Computed values

r2SCAN predicts that spinel cadmium thioaluminate has a volume of the conventional unit cell (Z = 8) of 1092 Å³.

r2SCAN gives NdCrS3 (P21/c) a cell volume (Z = 4) of 414.0 Å³.